{"compound": "Au₃Al", "space_group": "#139", "method": "EAM (force field)", "unit cell volume [Å³]": 135.6, "number of atoms in the cell": 8}
{"compound": "B2 ScCu", "space_group": "#221", "method": "revPBE", "unit cell volume (2 atoms) [Å³]": 35.48}